DFT results

| formula | symmetry | method | result |
|---|---|---|---|
| Cs2TaNbO6 | #25 | r2SCAN | volume of the unit cell (10 atoms) 181.1 Å³ |
| SnPtS3Te | P3m1 | r²SCAN+D3(BJ) | conventional cell volume 137.1 Å³; number of atoms in the cell 6 |
| Sr2AsI | #166 | CHGNet 0.3.0+D3(BJ) (machine-learned potential) | cell volume (hexagonal axes, Z = 3) 406.4 Å³ |
| Ti3Ru2PdSb3 | #44 | r2SCAN | conventional cell volume (18 atoms) 346.7 Å³ |
| Ga3PAs2 | #44 | r²SCAN+rVV10 | cell volume V 259.8 Å³; number of atoms in the cell 12; volume per atom 21.65 Å³ |
| Al5InAs6 | P31m | PBEsol | unit cell volume (Z = 1) 284.2 Å³ |
| Bi4Se4IBr3 | #8 | r²SCAN+D3(BJ) | unit cell volume 795.8 Å³; number of atoms in the cell 24 |
| LuCuO2 | #194 | BEEF-vdW | cell volume (8 atoms) 121.6 Å³ |
| HfSSe | #156 | PBE+D3(BJ) | volume of the conventional unit cell (3 atoms) 68.57 Å³; volume per atom 22.86 Å³ |
| Cr4PdGaS8 | #216 | r2SCAN | unit cell volume 1004 Å³; number of formula units Z 4; volume per atom 17.93 Å³ |
| Li2Ag3In3 | #8 | PBE | cell volume 308.7 Å³; number of formula units Z 2; volume per atom 19.30 Å³ |
| mercuric sulfide | #156 | PET-OMat-S (machine-learned potential) | volume of the unit cell 431.9 Å³; number of atoms in the cell 16 |
| PtZn2Al4 | #63 | r2SCAN | volume of the conventional unit cell (Z = 4) 434.6 Å³ |
| C6O2N4S2 | #2 | r²SCAN+D4 | unit cell volume (Z = 1) 192.4 Å³; volume per atom 13.74 Å³ |
| MgNb2B6 | #191 | r2SCAN | volume of the unit cell (9 atoms) 84.33 Å³; volume per atom 9.370 Å³ |
| KCuHfSe3 | #63 | r2SCAN | unit cell volume 577.0 Å³; number of atoms in the cell 24 |
| Heusler NdCu2In | - | r2SCAN | conventional cell volume (Z = 4) 305.4 Å³ |
| Be13C5N2 | #164 | r2SCAN | unit-cell volume (20 atoms) 141.0 Å³ |
| Sc3V3Ru10B4 | Amm2 | r2SCAN | conventional cell volume (40 atoms) 510.4 Å³; volume per atom 12.76 Å³ |
| NbRh3 | Pm-3m | r²SCAN+D3 | cell volume V 57.04 Å³; number of formula units Z 1 |
| CrMn3 | Cm | r2SCAN | conventional cell volume 353.3 Å³; number of atoms in the cell 24 |
| Ni5ZnSe | #123 | AM05 | unit cell volume (Z = 1) 82.80 Å³ |
| Li2Sc2NiPdPb2 | #115 | r2SCAN | unit-cell volume 136.7 Å³; number of atoms in the cell 8 |
| Cs6Sn2Bi5Sb | P1 | r2SCAN | volume of the unit cell 670.8 Å³; number of formula units Z 1; volume per atom 47.92 Å³ |